## Au5Sn contact on 6H-SiC(0001)
DFT-r2SCAN results
areal energy density of the interface: 1.23 J m⁻²

## CuAl contact on 4H-SiC(0001)
DFT-r2SCAN results
areal energy density of the interface: 1.99 J m⁻²

## Au contact on InAlP2(001)
DFT-r2SCAN results
areal energy density of the interface: 0.39 J m⁻²

## RuAl contact on GaAs(110)
DFT-r2SCAN results
areal energy density of the interface: 1.26 J m⁻²

## Ru on AlGaN2(000-1)
DFT-r2SCAN results
areal energy density of the interface: 2.45 J m⁻²

## Hf2Ga3 contact on ZnO(000-1)
DFT-r2SCAN results
areal energy density of the interface: -3.04 J m⁻²

## YCo5 contact on ZnO(0001)
DFT-r2SCAN results
areal energy density of the interface: -1.64 J m⁻²

## Rh contact on SiGe(100)
DFT-r2SCAN results
areal energy density of the interface: -2.77 J m⁻²